[r2SCAN meta-GGA] Zr2Sn [I4/mmm]: volume = 23 Å³/atom